First-principles data

Crystal & Symmetry & Theory & Result \\
\hline
Sn$_5$PbTe$_6$ & #12 & MACE-MPA-0 (machine-learned potential) & cell volume 797.0 Å³; number of atoms in the cell 24 \\
PtMgP & #187 & optB88-vdW & unit cell volume 51.89 Å³; number of atoms in the cell 3 \\
BiAu$_2$Sr$_2$ & #65 & PBEsol & conventional cell volume (Z = 2) 274.2 Å³ \\
LiLuGe & P63mc & r²SCAN & unit cell volume (6 atoms) 111.8 Å³; volume per atom 18.64 Å³ \\
LiSbSe2 & R-3m & PBEsol & unit-cell volume (hexagonal axes) 268.6 Å³; number of atoms in the cell 12; volume per atom 22.38 Å³ \\
ordered AlP$_{0.75}$As$_{0.25}$ & #8 & PET-OMat-S (machine-learned potential) & unit-cell volume 344.0 Å³; number of atoms in the cell 16; volume per atom 21.50 Å³ \\
La$_2$O$_3$ & #12 & mBEEF & unit cell volume (10 atoms) 163.7 Å³ \\
NiCs$_2$F$_6$ & #225 & PET-OMat-S (machine-learned potential) & unit cell volume 742.2 Å³; number of formula units Z 4; volume per atom 20.62 Å³ \\
H$_4$CdO$_2$F$_2$ & #12 & BEEF-vdW & unit cell volume (18 atoms) 197.3 Å³ \\
In2Al5P3As4 & R3m & r2SCAN50 & unit cell volume (hexagonal axes) 955.9 Å³; number of atoms in the cell 42 \\
Bi$_3$Sc$_4$Se & #65 & r²SCAN & cell volume 407.5 Å³; number of formula units Z 2; volume per atom 25.47 Å³ \\
HfAgInSn & Pmmm & vdW-DF-cx & volume of the unit cell 81.20 Å³; number of formula units Z 1 \\